Simulation summary

We ran HSE06 on CsFeH3CP2O10 (No. 14) and found that its maximum absolute local magnetic moment on Fe (atomic-sphere integration) is 4.05 μ_B. We ran r2SCAN on Sc2Ba3O5Se (No. 123) and found that its ε_inf is 4.61, its lattice contribution to the static dielectric constant is 18.6, its index of refraction (n) is 2.15, its optical anisotropy Δn is 0.018, its normal-incidence reflectance below the band gap is 0.133 and its high-frequency polarizability α∞ is 26.1 Å³ per formula unit. We ran r2SCAN on Y5P4Se (No. 71) and found that its Y 4d partial density of states at the Fermi level per eV per Y atom is 0.28, its P 3p partial density of states at the Fermi level per eV per P atom is 0.055 and its Se 4p partial density of states at the Fermi level per eV per Se atom is 0.037. When VPd2O6 (No. 136) is calculated with r2SCAN, the net magnetization is 0.0 μB per atom. We ran r2SCAN on Ag (No. 12) and found that its incompressibility is 100 GPa. In the lab, Ag (fcc, Fm-3m) shows a bulk modulus of 102 GPa (298 K, from elastic constants). When Pt9Cu2Ag (P4/mmm) is calculated with r2SCAN, the imaginary part of the dielectric constant due to interband transitions at 3 eV is 9.7 and the imaginary part of the dielectric constant due to interband transitions at 5 eV is 4.4. When CuAl5 (P-3m1) is calculated with PET-OMat-S (machine-learned potential), the E_form is 0.0 eV atom⁻¹. When Mg2CdZn2Te5 (Imm2) is calculated with PBEsol+U, the theoretical band gap is 1.4 eV. We ran r2SCAN+rVV10 on P21/c MoO2(100) on P-62m CaP(10-10), fit 2 (remark: this method failed a lab check: work of separation) and found that its W_sep is 1.80 J/m2. When ErOCl (No. 166) is calculated with r2SCAN+rVV10, the density is 6.55 g/cm3 and the formation energy ΔEcp relative to the most competing phases is -113 meV per atom. When A7 P is calculated with r2SCAN+rVV10, the spectral reflectance at 589 nm is 59.29 %, the refractive index at 589 nm is 4.520, the k at 589 nm is 3.733, the refractive index at 193 nm is 1.379 and the k at 193 nm is 3.258. In the lab, P (white, I-43m) shows a refractive index of 2.144 (at 589 nm, 298 K). We ran r2SCAN on NbW2Mo3 (Cmmm) and found that its E_form is -0.1 eV atom⁻¹.